{"formula": "Sc4CoZnAlGa", "sg": "R3m", "xc": "PET-OMat-S (machine-learned potential)", "cell volume V (hexagonal axes, Z = 3) [Å³]": 437.4}